{"compound": "Ti2GeO6", "space_group": "P-31m, No. 162", "method": "HSE06", "computed band gap [eV]": 2.80}
{"compound": "MgScTi3V3N8", "space_group": "R-3m", "method": "r²SCAN", "mass density [g/cc]": 5.20, "energy relative to competing phases [meV/atom]": 59, "crystal binding energy relative to isolated atoms [eV atom⁻¹]": 6.11, "DOS at EF [per eV per atom]": 0.25}
{"compound": "ScHfZrIn", "space_group": "P4/nmm, No. 129", "method": "r²SCAN", "K0 [GPa]": 88}
{"compound": "NaSrSmCl6", "space_group": "P-31c, No. 163", "method": "r2SCAN+rVV10", "formation energy [eV atom⁻¹]": -2.62}
{"compound": "AgHS", "space_group": "Aem2, No. 39", "system": "biaxially strained by +1.5% in the (100) plane, cell otherwise fixed", "method": "LDA", "remark": "doubtful: it relaxed to a cell whose proportions differ from the given one's by over 8%", "lowest zone-centre optic mode frequency (negative when imaginary) [cm^-1]": 55.13}
{"compound": "Zr3In2", "space_group": "R-3m", "system": "on the lattice of Ti3In2", "method": "PBEsol", "average DOS within approximately ±0.2 eV of the Fermi level [states/eV per atom]": 0.884}
{"compound": "TlPb2PuCl8", "space_group": "Pmmm, No. 47", "method": "HSE06", "computed direct gap Eg^dir [eV]": 3.19}
{"compound": "FrEuCl3", "space_group": "P4/mbm, No. 127", "method": "HSE06", "computed band gap [eV]": 2.91}
{"compound": "Cs2RbIrO4", "space_group": "I-4m2, No. 119", "method": "r²SCAN", "EFG Vzz (Rb) [×10²¹ V/m²]": 0.73, "ηQ(Rb)": 0.01, "unsigned quadrupole coupling constant (QCC) of Rb [MHz]": 2.36, "highest pure quadrupole resonance frequency of rubidium [MHz]": 1.18, "EFG Vzz (O) [×10²¹ V/m²]": -2.39}
{"compound": "RbCaNpCl6", "space_group": "P-31c, No. 163", "method": "r2SCAN+rVV10", "separation of the two highest valence bands in the VBM spin channel [eV]": 0.00, "absolute energy difference between the majority- and minority-spin VBMs [eV]": 2.99}
{"compound": "ScAl2N3", "space_group": "I-4m2", "system": "-1.5% uniaxial strain along [100]", "method": "PET-OMat-S (machine-learned potential)", "average volume per atom [A^3/atom]": 11.8}
{"compound": "V2Pt3Zn", "space_group": "P4/mmm", "system": "-0.75% uniaxial strain along [001]", "method": "PBEsol", "lowest zone-centre optic mode frequency (negative when imaginary) [cm^-1]": 68.50}
{"compound": "Ba2YS3", "space_group": "C2/m, No. 12", "system": "calculated at 600 K", "method": "r2SCAN+rVV10", "remark": "metallic, and in good metals electrons carry most of the heat; the lattice part leaves out scattering by electrons, so may be too high", "κph ∥ a [W m⁻¹ K⁻¹]": 3.0, "b-axis lattice thermal conductivity [W m⁻¹ K⁻¹]": 2.9, "κL,c [W m⁻¹ K⁻¹]": 2.8}
{"compound": "Pt3Ge (112) (I4/mcm) grown on Cu (110) (Fm-3m)", "method": "r2SCAN+rVV10", "ideal work of separation (W_sep) [J m⁻²]": 3.41, "d_min (film–substrate) [Å]": 2.43, "work function of Pt3Ge minus that of Cu [eV]": 0.600}
{"compound": "NiInCr4Se8", "space_group": "F-43m, No. 216", "method": "r²SCAN", "∂Eg/∂p [meV/GPa]": 11.1, "computed volume deformation potential of the band gap aV [eV]": -0.81, "computed rate of change of the minimum vertical gap with the natural logarithm of volume [eV]": -0.70, "volume dependence of the magnetic moment, ∂ln m/∂ln V": 0.56, "bulk modulus −V(∂P/∂V) [GPa]": 72.7}
{"compound": "La6Ge2Te3Se (100)", "space_group": "C2/m, No. 12", "system": "outermost layer La, subsurface LaGeTe", "method": "r2SCAN+rVV10", "surface relaxation Δz of the outer La atoms (relative to the slab center, outward positive) [Å]": -0.15}